formula  space group  system  functional  work function [eV]
ordered LiIn0.5Al0.5  R-3m  (01-18) face  r2SCAN  3.98
half-Heusler IrSnTi  -  (1 0 0) face  r2SCAN  4.19
intermetallic Ba2GaSn3  Cm  (1 0 0) face, outermost layer Ba, subsurface Ga  r2SCAN  1.56
DyRh2P2 (dysprosium rhodium phosphide)  P4/nmm  (1 1 1) face  r2SCAN  4.35
In2Ir2PdSnY3  Amm2  (0 1 0) face, outermost layer YPdSn, subsurface In  r2SCAN  3.85
PdTaF6 (palladium tantalum fluoride)  -  chlorine-on-fluorine substitution (Cl_F) (site 1 of 2) in a sheet, 1 in 24  vdW-DF3-opt1  6.36
PtO  P42/mmc  (100) surface, ending in half a plane of PtO2 over Pt  r2SCAN  5.80
Zr3N2 (zirconium nitride)  R3m  (11-20) face, 9.6 Å film  HISS  3.29